## Li2Mn3O8Ti (space group C2/m)
r²SCAN+U results
unit cell volume (28 atoms): 289.5 Å³

## Cd2CsP2Rb (space group P-3m1)
PET-MAD-S 1.6 (machine-learned potential) results
unit cell volume (6 atoms): 187.4 Å³

## CaS2Sn (space group Cmcm)
r²SCAN+rVV10 results
unit cell volume: 374.6 Å³
number of atoms in the cell: 16
volume per atom: 23.41 Å³

## barium hexaboride (space group Pm-3m)
MS2 results
unit cell volume (7 atoms): 76.51 Å³

## Ti2W3 (space group C2/m)
PET-OMat-S (machine-learned potential) results
unit cell volume (Z = 2): 161.8 Å³
volume per atom: 16.18 Å³

## HfNi2Zn (space group P4/mmm)
HSE06 results
unit cell volume (Z = 1): 56.15 Å³

## Cu4In3O8Sc (space group P2/m)
PBEsol results
unit cell volume (16 atoms): 215.0 Å³
volume per atom: 13.44 Å³

## AlCo3Ge2Mo2W (space group Pm)
PBEsol results
unit cell volume (Z = 1): 117.8 Å³

## Al4Co6Ga2InZn (space group C2/m)
PBEsol results
unit cell volume: 368.7 Å³
number of formula units Z: 2
volume per atom: 13.17 Å³

## AlC2InV4 (space group P-6m2)
r2SCAN results
unit cell volume: 100.5 Å³
number of atoms in the cell: 8

## CaSrTe2 (space group R-3m)
r2SCAN results
unit cell volume (hexagonal axes): 420.2 Å³
number of atoms in the cell: 12

## Ca4PbTe5 (space group I4/mmm)
r²SCAN+rVV10 results
unit cell volume (Z = 2): 650.2 Å³